First-principles data

[r²SCAN with HSE06 band edges] T-yttrium orthotantalate (I4_1/a), oxygen self-interstitial (O_i): E(2+/+) - E_VBM = 0.80 eV, E_CBM - E(2+/+) = 5.26 eV, E(+/0) - E_VBM = 0.94 eV, donor ionization energy (+/0) = 5.11 eV, E(0/2−) - E_VBM = 2.42 eV, E_CBM - E(0/2−) = 3.63 eV
[r2SCAN meta-GGA] FeNi2 (Immm): shear modulus μ = 85.5 GPa, modulus of elasticity in tension = 225 GPa, Poisson coefficient = 0.32, ρ_calc = 8.76 g/cm³, bulk modulus under hydrostatic loading = 202 GPa, universal anisotropy index A^U = 1.7 [observed: FeNi2 (awaruite, Pm-3m): density 8.1 g/cm³ (natural mineral, specific gravity, minor Co, S and SiO2)]
[r2SCAN meta-GGA] Y6PdGe2 (P-62m): nearest-neighbour Y–Pd distance = 2.94 Å, nearest-neighbour Y–Ge distance = 3.02 Å
[r²SCAN shifted to the HSE06 gap] Cs2Li2ZnF6 (R-3m): long-wavelength limit of the optical refractive index n_∞ = 1.48, ion-clamped dielectric constant = 2.19, refractive index at 589 nm = 1.49, birefringence Δn at long wavelengths = 0.011, 589 nm birefringence = 0.012, Abbe number = 90
[r²SCAN+SOC] Ru3Al2Si3 (P-1) (remark: The undoped crystal's own electrons and holes change the coefficient by 10 μV/K or more up to 10¹⁸ per cm³ at 300 K, up to 10¹⁹ at 600 K and up to 10²⁰ at 900 K, and the second set's often at heavier doping and lower temperature too. Those values hang on the gap, and on giving electrons and holes the same relaxation time. HSE06 gives these bands a gap of 0.60 eV): undoped Seebeck coefficient at 300 K in the density-of-states scattering model = 336 uV/K, undoped Seebeck coefficient at 600 K in the density-of-states scattering model = 175 uV/K, undoped Seebeck coefficient at 900 K in the density-of-states scattering model = 120 uV/K
[HSE06 hybrid DFT] RbMgP (P4/nmm): calculated E_gap = 2.4 eV
[r²SCAN+D3(BJ)] NbI3Br (C2/m): cell volume per atom = 35 Å³ per atom
[r2SCAN meta-GGA] ScFe6Ga6 (Immm): Sc a-axis RMS displacement at 298 K = 0.087 Å, rms displacement of Sc along the b axis at 298 K = 0.103 Å, u_rms,∥c(Sc, 298 K) = 0.086 Å, Fe a-axis RMS displacement at 298 K = 0.063 Å, rms displacement of Fe along the b axis at 298 K = 0.068 Å, u_rms,∥c(Fe, 298 K) = 0.063 Å
[r²SCAN+U] FeAl2VO6 (R3): shear modulus μ = 105 GPa, modulus of elasticity in tension = 274 GPa
[r2SCAN meta-GGA] SrIrIn2 (Cmcm): absolute value of eQV_zz/h at the indium nucleus = 203 MHz, highest pure quadrupole resonance frequency of indium = 33.7 MHz
[r²SCAN+SOC] AgCNH2S2 (I-42d), free holes: Seebeck coefficient S at T = 900 K and doping concentration 1e+18 cm⁻³ = 814 uV/K, Seebeck coefficient S at T = 900 K and doping concentration 1e+19 cm⁻³ = 615 uV/K, Seebeck coefficient S at T = 900 K and doping concentration 1e+20 cm⁻³ = 417 uV/K, Seebeck coefficient S at T = 900 K and doping concentration 1e+21 cm⁻³ = 217 uV/K
[r2SCAN meta-GGA] TiNb5C5 (C2/m): nearest-neighbour Nb–C distance = 2.14 Å, nearest-neighbour Ti–C distance = 2.18 Å
[r2SCAN meta-GGA] caesium lanthanum sulfate (CsLa(SO4)2) (P-3): electron effective mass m_n* (density of states) = 42 m_0, N_C (300 K) = 6.8e+21 per cm³, splitting between the lowest and second-lowest conduction bands = 0.05 eV, m_h* = 5.7 m_0, DOS effective mass m*_DOS (holes) = 9.3 m_0, 300 K effective density of valence-band states N_V = 7.1e+20 per cm³
[r2SCAN meta-GGA] La2PdCuSi2 (P-6m2): interband part of Im ε(ω) at a photon energy of 0.5 eV = 30, interband part of Im ε(ω) at a photon energy of 0.75 eV = 57, interband part of Im ε(ω) at a photon energy of 1 eV = 42, interband part of Im ε(ω) at a photon energy of 1.25 eV = 25, interband part of Im ε(ω) at a photon energy of 1.5 eV = 19, interband part of Im ε(ω) at a photon energy of 2 eV = 8.0
[r2SCAN meta-GGA] SrPd3As (P4/nmm): absolute value of eQV_zz/h at the arsenic nucleus = 2.23 MHz, highest pure quadrupole resonance frequency of arsenic = 1.11 MHz
[r2SCAN meta-GGA] LaCuZr2N4 (Cmcm), (001) surface plane, top layer half a layer of LaCuN, then N: occupied surface-state energy relative to the VBM = 0.15 eV, direction-averaged surface stress (tensile positive) = 0.3 N/m